| Formula | Symmetry | Method | Remark | Energy relative to the Pmm2 order [meV/atom] |
|---|---|---|---|---|
| orthorhombic ordered HgGeSe<sub>0.5</sub>S<sub>0.5</sub> | Fmm2, No. 42 | LDA | doubtful: it includes the strain energy of another functional's geometry | -4.696 |